Computed values

According to r2SCAN+rVV10, KAuBr3 (I4/mmm) has a magnetic moment of 0.00 μB/formula unit.

According to r2SCAN meta-GGA, K<sub>3</sub>Cu<sub>4</sub>F<sub>12</sub> (I4mm, No. 107) has a magnetic moment per formula unit of 0.33 μB.

According to r2SCAN+U, Pb<sub>2</sub>V<sub>5</sub>O<sub>12</sub> (P2/c, No. 13) has a net moment of 0.00 μB/formula unit.

At the r2SCAN+rVV10 level, Rb<sub>2</sub>MnS<sub>2</sub> (Ibam, No. 72) shows a total magnetic moment per formula unit of 0.00 μB.

At the r2SCAN+U level, BaVSi2O7 (I4/m) shows a total magnetic moment per formula unit of 0.00 μB.

According to r2SCAN meta-GGA, Sr<sub>3</sub>CuNb<sub>2</sub>O<sub>9</sub> (C2/m, No. 12) has a total magnetic moment of 0.00 μB per formula unit.

According to r2SCAN meta-GGA, Zr2CrSi2 (P4/mbm) has a net magnetic moment per formula unit of 0.00 μB.

According to r2SCAN+U, Cu2CoScO5 (Pc) has a magnetic moment of 0.00 μB/formula unit.

According to r2SCAN meta-GGA, CeNiAs (P-6m2) has a total spin moment of 1.0 μB per formula unit.

At the DFT (PBEsol) level, ErAuZn<sub>4</sub> (F-43m, No. 216) (remark: another spin order may be lower) shows a total magnetic moment of 2.41 μB per formula unit.

At the r2SCAN+rVV10 level, strontium selenite (SrSeO<sub>3</sub>) (P2<sub>1</sub>/m, No. 11) shows a magnetic moment per formula unit of 0.00 μB.

At the r2SCAN meta-GGA level, FeCo<sub>3</sub>Ni<sub>4</sub> (I4/mmm, No. 139) shows a magnetic moment per formula unit of 11.35 μB.

According to DFT (PBEsol), MnFeAl<sub>2</sub> (P4/mmm, No. 123) (remark: other calculations of this phase find no net moment) has a total spin moment of 2.44 μB/formula unit.

According to r2SCAN meta-GGA, KPu<sub>2</sub>F<sub>8</sub> (C2/m, No. 12) has a net magnetic moment of 9.00 μB per formula unit.

At the PBEsol+SOC level, FeRuRh<sub>10</sub> (C2/m, No. 12) (remark: not the ground state) shows a total magnetic moment of 3.24 μB per formula unit.

At the r2SCAN meta-GGA level, YCr<sub>4</sub>C<sub>4</sub> (I4/m, No. 87) shows a net magnetic moment of 3.58 μB per formula unit.

At the r2SCAN meta-GGA level, Ti6AuBi2 (P-62m) shows a total spin moment of 0.00 μB/formula unit.

At the r2SCAN+rVV10 level, rubidium hexafluoroantimonate (RbSbF<sub>6</sub>) (R-3, No. 148) shows a magnetic moment of 0.00 μB per formula unit.

According to r2SCANh, La<sub>3</sub>BiSe<sub>6</sub> (Pnnm, No. 58) has a net moment of 0.00 μB/formula unit.

At the r2SCAN+rVV10 level, RaZrS<sub>3</sub> (Pm-3m, No. 221) shows a net magnetic moment of 0.00 μB per formula unit.

According to LAK, MnZn<sub>3</sub> (P4/mmm, No. 123) has a total spin moment of 0.00 μB/formula unit.

According to HSE06 hybrid DFT, Y<sub>4</sub>C<sub>2</sub>F (R3m, No. 160) (remark: the magnetic order is undecided) has a total magnetic moment of 0.27 μB per formula unit.

At the r2SCAN meta-GGA level, delta′-dititanium nitride shows a net magnetic moment of 0.00 μB per formula unit.

According to r2SCAN+rVV10, GdZnSi (P-6m2) has a total magnetic moment of 7.39 μB/formula unit.